Simulation summary

formula	symmetry	case	functional	remark	result
Sr3Pt7Ag2	R-3m	-	r2SCAN meta-GGA	-	interband part of Im ε(ω) at a photon energy of 3 eV 10; interband part of Im ε(ω) at a photon energy of 5 eV 5.0
monoclinic SnAl<sub>4</sub>O<sub>8</sub>	No. 12	-	r2SCAN meta-GGA	-	rigidity modulus 95 GPa; tensile modulus 243 GPa
tetragonal SnInPd<sub>2</sub>Sr	No. 129	-	r2SCAN meta-GGA	-	volume-normalised absorption cross-section of a small spherical particle in water over 400–700 nm 38 μm²/μm³; volume-normalised absorption cross-section of a small spherical particle in water over 700–1350 nm 4.3 μm²/μm³
Ru2HfAl	P4/mmm	-	r2SCAN meta-GGA	-	density of electronic states at ε<sub>F</sub> 0.50 per eV per atom
tetragonal Ag<sub>3</sub>Pd<sub>12</sub>Mg	No. 123	-	r2SCAN meta-GGA	-	Pd 4d electron count per atom (filled states) 9.4; mean energy of the filled palladium 4d states measured from the Fermi level -2.35 eV; Ag 4d electron count per atom (filled states) 9.8; mean energy of the filled silver 4d states measured from the Fermi level -4.31 eV
CaMnNiP2	I-4m2, tetragonal	-	DFT-LDA	-	C33 109.1 GPa; C44 100.8 GPa; Hill-averaged Poisson ratio 0.198; polycrystalline longitudinal sound velocity 6.584 km/s; polycrystalline transverse sound velocity 4.039 km/s; Debye temperature from elastic constants 555.4 K
orthorhombic SrSn(010)/hexagonal AlN(10-10)	-	-	r2SCAN+rVV10	this method failed a lab check: work of separation	ideal work of separation 1.58 J/m²
orthorhombic MgCaO<sub>2</sub>	No. 59	+1.6% equibiaxial strain in (001)	DD-RSH-CAM	-	calculated VBM–CBM gap 7.3 eV
rhombohedral IrCoCa<sub>2</sub>	No. 160	-	r2SCAN+rVV10	-	electric field gradient V<sub>zz</sub> at Co 4.02 ×10²¹ V/m²; (V<sub>xx</sub> − V<sub>yy</sub>)/V<sub>zz</sub> at the Co site 0.00; magnitude of e²qQ/h at the Co site 40.9 MHz; highest NQR transition frequency for Co 8.76 MHz
C4H7NO6	P21/c	-	r2SCAN+rVV10	-	mean atomic volume 9 A^3/atom
CuWO4	P-1	-	r2SCAN+U	-	abs(m<sub>spin</sub>) on Cu (SOC) 0.71 Bohr magnetons
orthorhombic Cr<sub>2</sub>Bi<sub>6</sub>O<sub>15</sub>	No. 37	(1 0 0) face, terminated by half a plane of O, with O and O beneath, from the bulk band edges	HSE06 hybrid DFT	-	CBM depth below vacuum 4.0 eV
monoclinic VCrMnS<sub>4</sub>	No. 8	-	r2SCAN meta-GGA	-	S 3p electron count per atom (filled states) 4.7; mean energy of the filled sulfur 3p states measured from the Fermi level -3.89 eV
orthorhombic GaFeHf	No. 38	-	r2SCAN meta-GGA	-	abs(m<sub>spin</sub>) on Fe (SOC) 2.37 Bohr magnetons; total spin magnetic moment with spin-orbit coupling 0.63 μB per formula unit
hexagonal RhY<sub>2</sub>Si<sub>3</sub>	No. 191	-	r2SCAN meta-GGA	-	mean atomic volume 19 A^3/atom
clinopyroxene CrNaGe<sub>2</sub>O<sub>6</sub>	-	-	r2SCAN+U	-	net magnetization 0.3 Bohr magnetons per atom
Pt2ZrSi	Cmcm	-	r2SCAN meta-GGA	-	rigidity modulus 88.5 GPa; tensile modulus 234 GPa; ν 0.32; volumetric mass density 13.1 g/cm3; bulk modulus (K) 215 GPa; Ranganathan–Ostoja-Starzewski anisotropy index 0.21
orthorhombic In<sub>4</sub>IrCa	No. 51	mobile holes (h⁺)	r2SCAN + SOC	The undoped crystal's own electrons and holes change the coefficient by 10 μV/K or more up to 10²¹ per cm³ at 300 K, up to 10²¹ at 600 K and up to 10²¹ at 900 K, and the second set's often at heavier doping and lower temperature too. Those values, of which some even have their sign reversed, hang on the overlap, and on giving electrons and holes the same relaxation time. HSE06 gives these bands no gap	Seebeck coefficient α for a doping density of 1e+18/cm³ at 300 K 0 uV/K; Seebeck coefficient α for a doping density of 1e+19/cm³ at 300 K 0 uV/K; Seebeck coefficient α for a doping density of 1e+20/cm³ at 300 K 0 uV/K; Seebeck coefficient α for a doping density of 1e+21/cm³ at 300 K -1 uV/K
rocksaline MoMgN<sub>2</sub>	-	-1.5% equibiaxial strain in (10-10)	DFT (PBEsol)	-	strain-induced change in total energy 8.546 meV atom⁻¹; mean biaxial stress (tension positive) -9.296 GPa
orthorhombic SnGa<sub>6</sub>In	No. 38	-	r2SCAN meta-GGA	-	maximum ρλ over the transport axes 8.92 ×10⁻¹⁶ Ω m²
ZnB4O7	Cmcm	holes	HSE06 + SOC	-	Seebeck coefficient α for a doping density of 1e+18/cm³ at 300 K 602 uV/K; Seebeck coefficient α for a doping density of 1e+19/cm³ at 300 K 405 uV/K; Seebeck coefficient α for a doping density of 1e+20/cm³ at 300 K 214 uV/K; Seebeck coefficient α for a doping density of 1e+21/cm³ at 300 K 66 uV/K
monoclinic ZnCa<sub>2</sub>AsN	No. 11	n-type carriers	r2SCAN + SOC	The undoped crystal's own electrons and holes change the coefficient by 10 μV/K or more up to 10¹⁸ per cm³ at 900 K, and the second set's often at heavier doping and lower temperature too. Those values hang on the gap, and on giving electrons and holes the same relaxation time. r2SCAN usually makes a gap too narrow. HSE06 gives these bands a gap of 1.45 eV	Seebeck coefficient α for a doping density of 1e+18/cm³ at 300 K -616 uV/K; Seebeck coefficient α for a doping density of 1e+19/cm³ at 300 K -419 uV/K; Seebeck coefficient α for a doping density of 1e+20/cm³ at 300 K -228 uV/K; Seebeck coefficient α for a doping density of 1e+21/cm³ at 300 K -80 uV/K
orthorhombic GaScAs<sub>2</sub>	No. 26	-	r2SCAN meta-GGA	-	mean atomic volume 25 A^3/atom
triclinic C<sub>16</sub>H<sub>13</sub>NO<sub>5</sub>	No. 2	-	r2SCAN+rVV10	-	energy separation between the two highest valence bands 0.07 eV
monoclinic K<sub>2</sub>Co<sub>3</sub>V<sub>2</sub>O<sub>10</sub>H<sub>2</sub>	No. 12	temp. 300 K	r2SCAN+U	-	median MFP of heat-carrying phonons 31 nm; median v<sub>g</sub> of heat-carrying phonons 3.0 km/s; median lifetime of heat-carrying phonons 9.4 ps
tetragonal ordered FeS<sub>0.25</sub>Te<sub>0.75</sub>	No. 99	+4.5% equibiaxial strain in (001)	rev-vdW-DF2	-	strain-induced change in total energy 32.33 meV atom⁻¹; mean biaxial stress (tension positive) 5.332 GPa
cubic Sc<sub>4</sub>S<sub>3</sub>	No. 220	(1 1 0) face	r2SCAN meta-GGA	-	surface formation energy 1.0 J/m²
Si2GeSn	P2/m	+1% biaxial strain in the (010) plane	r2SCAN-L	-	mean atomic volume 25 A^3/atom
monoclinic PtSeO<sub>3</sub>	No. 11	-	HSE06 hybrid DFT	-	calculated VBM–CBM gap 3.3 eV
monoclinic TaTiTe<sub>4</sub>	No. 12	-	r2SCAN+rVV10	-	interband part of Im ε(ω) at a photon energy of 0.5 eV 30; interband part of Im ε(ω) at a photon energy of 0.75 eV 20; interband part of Im ε(ω) at a photon energy of 1 eV 18; interband part of Im ε(ω) at a photon energy of 1.25 eV 12; interband part of Im ε(ω) at a photon energy of 1.5 eV 10; interband part of Im ε(ω) at a photon energy of 2 eV 6.0
rhombohedral FeCuO<sub>3</sub>	No. 148	(10-11) face, O-terminated, with Cu, O and Fe beneath	r2SCAN+U	-	site-projected magnetic moment of the outermost Cu atoms 0.57 Bohr magnetons; site-projected magnetic moment of the outermost Fe atoms 3.09 Bohr magnetons
Li6Fe2O7	P21212	-	r2SCAN+U	-	maximum on-site magnetic moment 3.08 Bohr magnetons; magnetic polarization J 0.00 T; ferromagnetic stabilization energy relative to the lowest competing magnetic order -61 meV per magnetic atom